Computed values

Calculations on La1 Ni1 Sn1 (space group Pnma) with r²SCAN yield a cell volume V (12 atoms) of 269.2 Å³ and a volume per atom of 22.43 Å³.
Calculations on Ru1 Ti2 Zn1 (space group P4/mmm) with GGA-PBEsol yield a cell volume V of 58.13 Å³ and a number of formula units Z of 1.
Calculations on Cr1 F2 I2 (space group Cmmm) with r2SCAN+U+rVV10 yield a cell volume V (10 atoms) of 235.4 Å³.
Calculations on C7 Hf4 Nb3 (space group C2/m) with rev-vdW-DF2 yield a cell volume V (Z = 2) of 332.5 Å³.
Calculations on Pt1 S4 Sn1 (space group C2/m) with rev-vdW-DF2 yield a cell volume V of 253.0 Å³ and a number of formula units Z of 2.
With r2SCAN+rVV10, we obtain for Al2 Be7 Cl6 P2 S4 (space group C222) a cell volume V of 753.9 Å³ and a number of atoms in the cell of 42.
With r²SCAN, we obtain for Mg7Ga (space group P-6m2) a cell volume V of 171.3 Å³ and a number of atoms in the cell of 8.
With r²SCAN, we obtain for Ni14SiP (space group P4/mmm) a cell volume V (16 atoms) of 167.4 Å³.
Calculations on In1 P1 with r2SCAN+rVV10 yield a cell volume V of 203.9 Å³, a number of formula units Z of 4 and a volume per atom of 25.49 Å³.
Calculations on MgCdS2 (space group R3m) with revTPSS yield a cell volume V (hexagonal axes, 12 atoms) of 291.4 Å³.
Calculations on Cu1 Gd1 Sb2 (space group P4/nmm) with r²SCAN yield a cell volume V (8 atoms) of 185.2 Å³.
With GGA-PBE, we obtain for CsCl-type RbBr a cell volume V of 73.95 Å³, a number of atoms in the cell of 2 and a volume per atom of 36.98 Å³.
Calculations on Be2 Cu1 Fe1 (space group P4/mmm) with r²SCAN yield a cell volume V of 38.24 Å³, a number of formula units Z of 1 and a volume per atom of 9.560 Å³.
With r²SCAN, we obtain for Ba1 Ca1 In6 O12 Sr1 (space group P-6) a cell volume V (21 atoms) of 281.8 Å³ and a volume per atom of 13.42 Å³.
Calculations on Cr3 N4 Ti1 (space group Pm-3m) with r²SCAN yield a cell volume V of 72.48 Å³ and a number of atoms in the cell of 8.
With r2SCAN+rVV10, we obtain for Cu1 In1 S1 Te1 (space group Cc) a cell volume V (Z = 4) of 400.1 Å³ and a volume per atom of 25.00 Å³.
With vdW-DF-cx, we obtain for Ir1 Na4 O6 Ru1 (space group C2) a cell volume V (Z = 2) of 272.4 Å³ and a volume per atom of 11.35 Å³.
Calculations on Hg1 S1 Te3 Zn3 (space group P3m1) with HSE yield a cell volume V (8 atoms) of 225.5 Å³.
With r²SCAN, we obtain for Rb2PdS2 (space group Immm) a cell volume V (10 atoms) of 264.9 Å³.
Calculations on Li3 O9 Ti4 (space group C2/m) with GGA-PBEsol yield a cell volume V of 311.7 Å³ and a number of atoms in the cell of 32.
Calculations on GaAlN2 (space group P4/nmm) with LDA yield a cell volume V of 69.76 Å³ and a number of formula units Z of 2.
Calculations on EuZnSi (space group P63/mmc) with HSE yield a cell volume V (6 atoms) of 139.4 Å³.
Calculations on Al5 As4 P1 (space group R3m) with PET-MAD-S 1.6 (machine-learned potential) yield a cell volume V (hexagonal axes) of 672.9 Å³ and a number of formula units Z of 3.
With PET-OMat-S (machine-learned potential), we obtain for CoFeB (space group Ima2) a cell volume V of 106.5 Å³, a number of atoms in the cell of 12 and a volume per atom of 8.873 Å³.
Calculations on O9 Ta2 Zn4 (space group P-3c1) with r²SCAN yield a cell volume V (30 atoms) of 327.9 Å³.
Calculations on MoPb2 (space group P6222) with GGA-PBEsol yield a cell volume V of 193.8 Å³ and a number of formula units Z of 3.
Calculations on Mg6LuSc (space group P-6m2) with GGA-PBE yield a cell volume V of 192.2 Å³ and a number of atoms in the cell of 8.
Calculations on Hf1 O8 Ti1 Zr2 (space group Pmm2) with GGA-PBE yield a cell volume V of 134.0 Å³ and a number of atoms in the cell of 12.
With optB86b-vdW, we obtain for Br1 H2 N1 Sn1 (space group Immm) a cell volume V of 381.2 Å³, a number of formula units Z of 4 and a volume per atom of 19.06 Å³.
With GGA-PBEsol, we obtain for Ca1 Pt2 Ti1 Zr1 (space group I-4m2) a cell volume V (Z = 2) of 211.9 Å³ and a volume per atom of 21.19 Å³.
With HSE, we obtain for F6 Ni1 Sn1 (space group R-3) a cell volume V (hexagonal axes, Z = 3) of 335.5 Å³.
Calculations on Al4 Pd1 Zn1 (space group I422) with PET-OMat-S (machine-learned potential) yield a cell volume V (12 atoms) of 195.1 Å³ and a volume per atom of 16.26 Å³.